orthorhombic Cu4CoCaO6 (space group Pmm2, No. 25) was studied in DFT (r2SCAN) (remark: doubtful; another spin order may be lower), where its net moment m per formula unit equals 1.02 μ_B.
θ-Al2O3 (space group C2/m) was studied in DFT (r2SCAN), where its net moment m per formula unit equals 0.00 μ_B.